Crystal  Symmetry  System  Method  Result
BeZnSe2  #122  native Se interstitial  r²SCAN with HSE06 band edges  zero-phonon line energy E_ZPL for capture of an electron by the defect with charge +1 3.04 eV; Franck-Condon shift d_FC for capture of an electron by a center of charge +1 0.33 eV; mean phonon energy E_ph for capture of an electron by the +1 charge state 31 meV; Huang–Rhys factor (lower bound) for electron capture in the +1 charge state 10.5; classical activation energy for non-radiative electron capture by a centre of charge +1 5.59 eV; peak photon energy emitted if electron capture by the +1 charge state is radiative 2.71 eV
FeNa5F8  #65  -  HSE  calculated energy band gap 5.13 eV